DFT results

Rb on Cd's site in RbCdCl3 [Pnma] was studied in r²SCAN+rVV10 with HSE06 band edges (remark: further charges may be stable), where its zero-phonon line (ZPL) for electron capture at q = 0 equals 3.33 eV, its structural relaxation energy after a defect of charge 0 captures an electron equals 1.64 eV, its average phonon energy for electron capture in charge state 0 equals 27 meV, its lower-bound estimate of the Huang–Rhys parameter S for electron trapping in charge state 0 equals 61.6, its classical energy barrier to non-radiative electron capture by the defect in charge state 0 equals 0.44 eV and its free-to-bound emission peak (radiative electron capture, initial q = 0) equals 1.69 eV.